Calculated properties

When Zn3In2As2Se2S (space group #44) is calculated with r²SCAN, the energy above the convex hull of competing phases is 45 meV atom⁻¹.
We ran r²SCAN on Li6Be2O5 (space group #2) and found that its energy above the convex hull of competing phases is 29 meV atom⁻¹.
We ran r²SCAN on Ba3Ca2O5 (space group P3) and found that its energy above the convex hull of competing phases is 56 meV atom⁻¹.